Computed values

Ag4Pb2S3Se3 [Cm, #8], superlattice, 2/2 stacking; DFT-PBEsol; mean nearest-neighbour (NN) distance of sulfur for a coordination number of 4: 2.526 angstrom; mean nearest-neighbour (NN) distance of selenium for a coordination number of 4: 2.626 angstrom